r2SCAN meta-GGA run on Re3Fe (P63/mmc) finished: density ρ = 18.44 g cm⁻³, energy above the convex hull of competing phases = 75 meV per atom, cohesive energy = 6.75 eV per atom, N(E_F) = 0.83 per eV per atom
r²SCAN+rVV10 run on TlBiF6 (R-3) finished: density ρ = 6.96 g cm⁻³, energy above the convex hull of competing phases = 253 meV per atom, cohesive energy = 3.40 eV per atom
r²SCAN+U run on MnPaF7 (Imma) finished: density ρ = 3.91 g cm⁻³, energy above the convex hull of competing phases = 20 meV per atom
r²SCAN+rVV10 run on NaPbSbTe3 (Cm) finished: density ρ = 6.29 g cm⁻³, energy above the convex hull of competing phases = 8 meV per atom, cohesive energy = 2.93 eV per atom